Computed values

## Na$_2$MgCdF$_6$ [R3]
DFT-r2SCAN results
unit cell volume (hexagonal axes): 386.1 Å³
number of formula units Z: 3

## TaSe2 [P63/mmc]
optB86b-vdW results
unit cell volume: 130.9 Å³
number of formula units Z: 2